Computed values

Within PBEsol, zinc-blende AsGa is found to have a unit cell volume of 181.4 Å³ and a number of formula units Z of 4.

Within SevenNet-0 (machine-learned potential), ZrSn2HfO8 [I-4] is found to have a unit cell volume of 282.8 Å³ and a number of atoms in the cell of 24.

Within r2SCAN+SOC, tetragonal Ca$_2$ClFH$_4$Rb$_2$ [I4/mmm, #139] is found to have a unit cell volume (20 atoms) of 405.8 Å³ and a volume per atom of 20.29 Å³.

Within LAK, orthorhombic Mo$_3$N$_2$W [Imm2, #44] is found to have a unit cell volume (12 atoms) of 149.4 Å³ and a volume per atom of 12.45 Å³.

tetragonal InLaN$_2$ [P4/mmm, #123] was studied in PBEsol, where its unit cell volume (4 atoms) equals 62.85 Å³.

Within PET-MAD-S 1.6+D3(BJ) (machine-learned potential), chalcopyrite CuGaTe$_2$ is found to have a unit cell volume of 430.4 Å³, a number of formula units Z of 4 and a volume per atom of 26.90 Å³.

CdCl2-type I$_2$Ni was studied in r2SCAN+rVV10, where its unit cell volume (hexagonal axes) equals 263.2 Å³, its number of formula units Z equals 3 and its volume per atom equals 29.24 Å³.

trigonal Hg$_2$Te$_3$Zn [P$\bar{3}$m1, #164] was studied in HSE06, where its unit cell volume (6 atoms) equals 159.4 Å³.

Within HSE06, tetragonal AgZnZr$_2$ [P4/mmm, #123] is found to have a unit cell volume of 77.10 Å³, a number of atoms in the cell of 4 and a volume per atom of 19.27 Å³.

Within PBE, orthorhombic CN$_4$Ti$_4$W [Imm2, #44] is found to have a unit cell volume of 196.1 Å³ and a number of formula units Z of 2.

Within r2SCAN+rVV10, BaInBi [P3m1] is found to have a unit cell volume (Z = 1) of 111.4 Å³.

LiRuIn2 [Fm-3m] was studied in PET-OMAD-S (machine-learned potential), where its unit cell volume (Z = 4) equals 265.7 Å³.

Within LDA, monoclinic C$_{22}$H$_{14}$N$_2$ [P2$_1$/c, #14] is found to have a unit cell volume of 645.6 Å³ and a number of atoms in the cell of 76.

monoclinic As$_2$Ga$_3$Sb [Cm, #8] was studied in HSE06, where its unit cell volume equals 597.2 Å³ and its number of atoms in the cell equals 24.

Within r2SCAN, tetragonal La$_4$O$_8$Pd$_3$ [I4/mmm, #139] is found to have a unit cell volume (30 atoms) of 440.3 Å³.

Within PBE, hexagonal B$_2$Nb is found to have a unit cell volume (Z = 1) of 27.80 Å³.

Within HSE06, monoclinic Br$_2$Cl$_2$CsInRb$_2$ [P2/m, #10] is found to have a unit cell volume of 325.7 Å³ and a number of formula units Z of 1.

cotunnite-type BaCl$_2$ was studied in r2SCAN+rVV10, where its unit cell volume (12 atoms) equals 346.7 Å³.

tetragonal GeLi$_2$PbS$_4$ [I$\bar{4}$2m, #121] was studied in PBEsol, where its unit cell volume (16 atoms) equals 323.8 Å³.

tetragonal Cu$_2$NiTa [P4/mmm, #123] was studied in HSE06, where its unit cell volume (Z = 1) equals 51.91 Å³.

Within LDA, ZrTiN2 [P-6m2] is found to have a unit cell volume of 41.36 Å³ and a number of formula units Z of 1.

Within PBE, monoclinic Cu$_2$S$_3$Sn [Cc, #9] is found to have a unit cell volume of 494.2 Å³, a number of formula units Z of 4 and a volume per atom of 20.59 Å³.

Within PBEsol, HfTa2CN2 [P3m1] is found to have a unit cell volume (Z = 1) of 65.82 Å³ and a volume per atom of 10.97 Å³.

orthorhombic CrRuSb$_2$ [Pmc2$_1$, #26] was studied in PBEsol, where its unit cell volume equals 147.1 Å³ and its number of formula units Z equals 2.